formula  symmetry  case  functional  remark  result
In(SeO3)(OH)  P-1  F on O's site, site 2i at 0.35 0.88 0.31  hybrid DFT (HSE06)  further charges may be stable  ε(+/0) − E_v 3.48 eV; E_c − ε(+/0) 1.69 eV; ε(0/-) − E_v 3.49 eV; E_c − ε(0/-) 1.68 eV
antifluorite Mg2C  -  Sc-for-Mg substitution (Sc_Mg)  hybrid DFT (HSE06)  -  ε(+/0) − E_v 1.38 eV; E_c − ε(+/0) 0.02 eV
pyrochlore Lu2Sn2O7  -  Sn on the Lu site (Sn_Lu)  hybrid DFT (HSE06)  -  ε(+/-) − E_v 2.92 eV; E_c − ε(+/-) 1.50 eV
a-Ti33.33O66.67  -  F-for-O substitution (F_O), mean over sites  hybrid DFT (HSE06)  this method failed its lab check; a learned potential made the glass  ε(+/0) − E_v 3.59 eV; E_c − ε(+/0) 0.65 eV
BiSe2  #12  Cl-for-Se substitution (Cl_Se), site 4i at 0.35 0 0.39  r2SCAN+rVV10 with HSE06 band edges  -  ε(+/0) − E_v 1.03 eV; E_c − ε(+/0) 0.00 eV
CuP2Se  Pbca  Cl on Se's site  hybrid DFT (HSE06)  -  ε(0/-) − E_v 0.55 eV; E_c − ε(0/-) 0.91 eV
tetragonal SiS2  I-42d  P on Si's site  hybrid DFT (HSE06)  further charges may be stable  ε(+/-) − E_v 2.72 eV; E_c − ε(+/-) 1.49 eV
Si2N2O  #36  Al–H defect pair (Al_Si–H_i)  hybrid DFT (HSE06)  -  ε(+/0) − E_v 0.04 eV; E_c − ε(+/0) 6.57 eV; ε(0/2-) − E_v 4.75 eV; E_c − ε(0/2-) 1.85 eV
beta-Si3N4  -  vacancy–O defect pair (Va_Si–O_i)  DFT (r2SCAN)  v_Si–O_i(+2) can rearrange into a lower defect; v_Si–O_i(0) can rearrange into a lower defect; v_Si–O_i can rearrange into a lower defect  ε(2+/0) − E_v 0.12 eV
Cd3BeTe4  I-42m  Te on Cd's site, site 2a at 0 0 0  r2SCAN+rVV10 with HSE06 band edges  -  ε(-/2-) − E_v 1.38 eV; E_c − ε(-/2-) 0.69 eV
HfZrO4  Pc  Al on Hf's site next to La on Hf's site, an ordered alloy  PBE0  the host may rearrange around Al_Hf–La_Hf(+2); the host may rearrange around Al_Hf–La_Hf(+1)  ε(2+/+) − E_v 0.80 eV
Sr2TaN3  C2/c  interstitial N  r2SCAN with HSE06 band edges  further charges may be stable  ε(-/3-) − E_v 3.13 eV; E_c − ε(-/3-) 0.38 eV
BiSbTe3  P2/m  interstitial Sb  r2SCAN+rVV10 with HSE06 band edges  further charges may be stable  ε(3+/+) − E_v 0.51 eV; E_c − ε(3+/+) 0.13 eV
MgScGaO4  #74  Zr-for-Sc substitution (Zr_Sc)  DD-RSH-CAM  further charges may be stable  ε(+/0) − E_v 5.98 eV; E_c − ε(+/0) 0.45 eV
SrBe2N2  #140  Sr self-interstitial (Sr_i)  hybrid DFT (HSE06)  -  ε(2+/+) − E_v 2.49 eV; E_c − ε(2+/+) 0.58 eV; ε(+/0) − E_v 2.89 eV; E_c − ε(+/0) 0.17 eV
C  #227  Al–P defect pair (Al_C–P_C)  DFT (r2SCAN)  -  ε(2+/+) − E_v -0.19 eV; ε(+/0) − E_v 0.35 eV; ε(0/2-) − E_v 4.64 eV
stannite Cu2CdSiTe4  #121  Li-for-Cd substitution (Li_Cd)  hybrid DFT (HSE06)  -  ε(0/-) − E_v 0.04 eV; E_c − ε(0/-) 1.25 eV
AgSbF6  Ia-3  Ni on Sb's site  r2SCAN with HSE06 band edges  further charges may be stable  ε(2-/3-) − E_v 3.52 eV
Al4SbAs3  P-43m  As on Al's site  r2SCAN+rVV10 with HSE06 band edges  -  ε(2+/+) − E_v 0.37 eV; E_c − ε(2+/+) 0.99 eV; ε(+/0) − E_v 0.81 eV; E_c − ε(+/0) 0.55 eV
YZn3N3  #194  O-for-N substitution (O_N), site 4f at 1/3 2/3 0.08  hybrid DFT (HSE06)  -  ε(+/0) − E_v 1.84 eV; E_c − ε(+/0) 0.00 eV
TiSn3O8  #71  interstitial H (H_i)  hybrid DFT (HSE06)  further charges may be stable  ε(+/0) − E_v 3.18 eV; E_c − ε(+/0) 0.60 eV
RbBi5Te8  #12  vacant Bi site (Va_Bi), site 4i at 0.2 0 0.85  r2SCAN+rVV10 with HSE06 band edges  further charges may be stable  ε(3+/+) − E_v 0.15 eV; E_c − ε(3+/+) 1.03 eV; ε(+/-) − E_v 0.45 eV; E_c − ε(+/-) 0.73 eV; ε(-/3-) − E_v 0.49 eV; E_c − ε(-/3-) 0.69 eV
Sr3AlSb3  #64  Sb on the Al site (Sb_Al)  r2SCAN+rVV10 with HSE06 band edges  -  ε(-/2-) − E_v 1.02 eV; E_c − ε(-/2-) 0.01 eV
AgBiP2S6  #2  vacant S site (Va_S), site 2i at 0.18 0.82 0.08  r2SCAN+rVV10 with HSE06 band edges  further charges may be stable  ε(2+/0) − E_v 0.48 eV; E_c − ε(2+/0) 1.43 eV; ε(0/2-) − E_v 1.59 eV; E_c − ε(0/2-) 0.32 eV
Bi2TeO6  #14  Te self-interstitial (Te_i)  r2SCAN with HSE06 band edges  further charges may be stable  ε(4+/2+) − E_v 2.14 eV; E_c − ε(4+/2+) 2.78 eV; ε(2+/+) − E_v 2.67 eV; E_c − ε(2+/+) 2.25 eV; ε(+/0) − E_v 2.89 eV; E_c − ε(+/0) 2.03 eV
Cu2BeSiSe4  #121  Al-for-Be substitution (Al_Be)  r2SCAN with HSE06 band edges  -  ε(+/0) − E_v 1.65 eV; E_c − ε(+/0) 0.05 eV
cubic Y2O3  Ia-3  Hf on Y's site next to N on O's site  hybrid DFT (HSE06)  -  ε(3+/+) − E_v 1.43 eV; E_c − ε(3+/+) 4.23 eV; ε(+/0) − E_v 2.05 eV; E_c − ε(+/0) 3.61 eV; ε(0/-) − E_v 5.44 eV; E_c − ε(0/-) 0.22 eV
m-ZrO2  -  N-for-O substitution (N_O), site 4e at 0.43 0.17 0.66  r2SCAN with HSE06 band edges  further charges may be stable  ε(3+/2+) − E_v 1.52 eV; E_c − ε(3+/2+) 3.69 eV; ε(2+/+) − E_v 1.67 eV; E_c − ε(2+/+) 3.54 eV; ε(+/0) − E_v 1.71 eV; E_c − ε(+/0) 3.49 eV
La2Si2O7  P1  O vacancy, site 1a at 0.64 0.04 0.01  r2SCAN with HSE06 band edges  further charges may be stable  ε(2+/0) − E_v 3.52 eV; E_c − ε(2+/0) 2.64 eV
InSbSe  #6  vacant Se site (Va_Se), site 1b at 0.08 0.5 0.81  r2SCAN+rVV10 with HSE06 band edges  -  ε(0/-) − E_v 1.14 eV; E_c − ε(0/-) 0.22 eV
BN  F-43m  C on N's site next to O on N's site  PBE0  -  ε(+/0) − E_v 0.65 eV
CaGa2O4  #33  Ca self-interstitial (Ca_i)  r2SCAN with HSE06 band edges  further charges may be stable  ε(2+/+) − E_v 4.72 eV; E_c − ε(2+/+) 0.15 eV; ε(+/0) − E_v 4.83 eV; E_c − ε(+/0) 0.04 eV